Q: What does DFT-HSE06 give for LaGd4Y3O8Te2F4 (space group P4mm)?
A: The density is 6.78 g/cm³ and the energy above competing phases is 25 meV/atom.